First-principles data

[PBEsol+SOC] tetragonal TaMnPt2(100) [I4/mmm, no. 139], 3.9 Å film: max. atomic spin moment ms = 3.908 μB, largest magnitude of the atomic orbital moment μL = 0.026 μB
[PBEsol] rhombohedral Mg2MoInO6 [R3, no. 146], +2% biaxial strain in the (0001) plane, other dimensions held: max. atomic spin moment ms = 0.466 μB, elastic strain energy = 9.377 meV/atom, ⟨σ∥⟩ (tension positive) = 7.130 GPa
[HSE03] trigonal Mn2SnF6(11-20) [P-31m, no. 162], 5.5 Å film: max. atomic spin moment ms = 4.327 μB
[PBEsol+SOC] rhombohedral La2GaFeO6 [R-3, no. 148] (remark: not the ground state): max. atomic spin moment ms = 3.937 μB, largest magnitude of the atomic orbital moment μL = 0.020 μB
[optB88-vdW] rhombohedral LiLa2FeO6 [R-3, no. 148] (remark: not the ground state): max. atomic spin moment ms = 2.264 μB
[HISS] Cr2CoB2 [P4/mbm], (101) surface, 7.8 Å film: max. atomic spin moment ms = 3.458 μB
[r²SCAN] FeB-type MnB, spins up-up-down-down: max. atomic spin moment ms = 2.133 μB
[r2SCAN+D3(BJ)-ATM] monoclinic Mg5VO6 [C2/m, no. 12]: max. atomic spin moment ms = 2.374 μB